Cd2SnGeP4 in I-4 / HSE06 / volume of the unit cell 383.5 Å³ / number of atoms in the cell 16
alpha-MgH₂ / PBEsol / unit cell volume 60.14 Å³ / number of formula units Z 2
orthorhombic KLa₂F₇ in No. 65 / PBEsol / unit cell volume 400.7 Å³ / number of atoms in the cell 20
Mg2Cd2S3Se in Amm2 / HSE06 / unit cell volume 398.2 Å³ / number of atoms in the cell 16 / volume per atom 24.89 Å³
tetragonal Nb₃Au₂ in No. 139 / HSE06 / cell volume 175.3 Å³ / number of formula units Z 2
trigonal VI₂ in No. 164 / PBE+D3(BJ) / conventional cell volume 92.04 Å³ / number of atoms in the cell 3
cubic MgTaIrZn in No. 216 / BLYP / unit cell volume (16 atoms) 259.2 Å³
orthorhombic BaAg₂VS₄ in No. 23 / HSE12 / unit cell volume 383.5 Å³ / number of atoms in the cell 16